{"formula": "cubic iron cobalt ruthenium germanide (FeCoRuGe)", "sg": "F-43m, No. 216", "xc": "PBE", "net moment per formula unit [μB]": 4.78}
{"formula": "monoclinic Pd2Pt8Zn intermetallic", "sg": "C2/m, No. 12", "xc": "r2SCAN", "total spin moment per formula unit [μB]": 0.00}
{"formula": "monoclinic FeInO2(OH)2", "sg": "Cc, No. 9", "xc": "r2SCAN", "total spin moment per formula unit [μB]": 0.00}
{"formula": "rhombohedral Cd3(AsO4)2", "sg": "R-3m, No. 166", "xc": "r2SCAN", "total magnetic moment [μB per formula unit]": 0.00}
{"formula": "monoclinic potassium lead chloride (K2PbCl6)", "sg": "P21/c, No. 14", "xc": "r2SCAN", "net moment per formula unit [μB]": 0.00}
{"formula": "CaCu5-type LaNi5", "sg": "P6/mmm", "xc": "PBEsol", "total spin moment [μB per formula unit]": 1.24}
{"formula": "AgScO2", "sg": "P63/mmc", "xc": "r²SCAN+rVV10", "net moment [μB/formula unit]": 0.00}
{"formula": "rhombohedral sodium thallium plutonium bromide (Na2TlPuBr6)", "sg": "R3, No. 146", "xc": "r²SCAN+rVV10", "net moment per formula unit [μB]": 5.0}